Computed values

G0W0@r²SCAN, with spin-orbit coupling where it matters, at 300 K run on BeN2Si (P-4m2), start: r²SCAN, carriers: electrons finished: m*_DOS (electrons, G0W0) = 0.56 m_0
r²SCAN run on Ge2LaPd5Y (P4/mmm) finished: ε_2^inter(3 eV) = 10, ε_2^inter(5 eV) = 7.5
HSE run on Ca2O8Ti3 (C2/m), point defect Al_Ti, 2a (0, 0, 0) finished: (0/-) thermodynamic transition level above the valence band edge = 0.98 eV, (0/-) thermodynamic transition level below the conduction band edge = 3.44 eV
r²SCAN run on Fe3Ni2Pd3 (Pmmm) finished: μ_0M_s = 1.34 T, DOS spin polarization at E_F = -46 %
r²SCAN run on SrLa2P2N6 (P-1) finished: density-of-states mass of conduction electrons = 0.69 m_0, effective DOS N_c (T = 300 K) = 1.4e+19 cm⁻³, CB1–CB2 separation = 0.70 eV, effective mass of a hole (m*_h) = 1.3 m_0, valence-band density-of-states effective mass = 2.4 m_0, effective DOS N_v (T = 300 K) = 9.3e+19 cm⁻³
r²SCAN run on PdAgAu (I4mm) finished: reflectivity for light of wavelength 450 nm = 53 %, reflectivity for light of wavelength 550 nm = 60 %, reflectivity for light of wavelength 633 nm = 62 %, reflectivity for light of wavelength 650 nm = 62 %
vdW-DF run on AlCuMg2Se4 (I-42m) finished: incompressibility = 47 GPa
r²SCAN run on Al6Pt4Sm (P-6m2), point defect C_i (remark: 4f moments left out) finished: binding energy of a single interstitial C atom = -2.54 eV, excess volume of the cell with one added C atom over the pristine cell = 7.6 Å^3, change in total magnetic moment of the cell on adding one C atom = 0.00 Bohr magnetons
r²SCAN+rVV10 with HSE06 band edges run on R-3m KNdS2(10-14) on I4/mmm Ba3In2O6(001) (remark: 4f levels left out) finished: valence band discontinuity ΔE_v (positive if higher in KNdS2) = 1.36 eV, conduction band discontinuity ΔE_c (positive if higher in KNdS2) = 2.32 eV
r²SCAN run on AuRhSc2 (P4/mmm) finished: real dielectric function ε_1(633 nm) = -4.1, imaginary part of the relative permittivity at 633 nm = 7.4
r²SCAN shifted to the HSE06 gap run on BaN4Nb2 (Cc) finished: refractive index at 589 nm for light polarized at 21° to a = 2.47, refractive index for 589 nm light polarised parallel to the b-axis = 2.60, principal index of refraction at λ = 589 nm with vibration direction 63° from c = 2.62
r²SCAN+rVV10 with HSE06 band edges run on RuAl(100)/SrZn2P2(0001) contact, lattice match 2 (remark: this method failed a lab check: a barrier's change between two metals on one substrate) finished: n-type Schottky barrier = 0.511 eV, p-type Schottky barrier = 0.935 eV
HSE run on CdZn3Se4 (P-43m) finished: net magnetization = 0.0 μ_B/atom
r²SCAN+rVV10 with HSE06 band edges run on CdCsHoTe3 (Cmcm), point defect Pr_Cd, under the most favorable growth conditions for the defect finished: energy of formation for net charge +1 with the electron chemical potential at the VBM = 0.62 eV, energy of formation for net charge -1 with the electron chemical potential at the VBM = 4.24 eV
HSE run on Ga5O12Y3 (Ia-3d) finished: calculated energy gap = 5.3 eV [experiment: band gap = 6.6 eV (garnet, 298 K)]
r²SCAN run on IrLa2Si2 (C2/m) finished: incompressibility = 83 GPa